First-principles data

| Compound | Space group | System | Method | Calculated band-gap energy [eV] |
|---|---|---|---|---|
| trigonal Pd$_{2}$Zn$_{3}$ | P$\bar{3}$m1 | +2% (0001) biaxial strain | HSE06 | 0.00 |
| CdZnSn2Sb4 | I-4 | - | r2SCAN+rVV10 | 0.06 |